{"compound": "HgReO3", "space_group": "Pmmm", "method": "r2SCAN+rVV10", "cell volume V (5 atoms) [Å³]": 73.00}